Calculated properties

YScP2 in R-3m by r2SCAN → convex hull distance ΔE_hull 20 meV per atom, cohesive energy of the solid 5.49 eV/atom, total density of states (TDOS) at EF 0.09 per eV per atom, γ_bare 0.88 mJ/(mol K²), density 3.90 g/cc
Y2InAs in R-3m by r2SCAN+rVV10 → convex hull distance ΔE_hull 106 meV per atom, cohesive energy of the solid 4.72 eV/atom, total density of states (TDOS) at EF 0.40 per eV per atom, γ_bare 3.80 mJ/(mol K²), density 5.65 g/cc
Hf3TiV8 in Cm by r2SCAN → convex hull distance ΔE_hull 56 meV per atom, cohesive energy of the solid 5.04 eV/atom, total density of states (TDOS) at EF 1.43 per eV per atom, γ_bare 40.6 mJ/(mol K²), density 8.43 g/cc, heat of formation with spin-orbit effects included 0.047 eV/atom
Nb3PTe3 in P63/m by r2SCAN → convex hull distance ΔE_hull 43 meV per atom, cohesive energy of the solid 4.92 eV/atom, total density of states (TDOS) at EF 0.39 per eV per atom, γ_bare 6.44 mJ/(mol K²), density 6.91 g/cc, heat of formation with spin-orbit effects included -0.703 eV/atom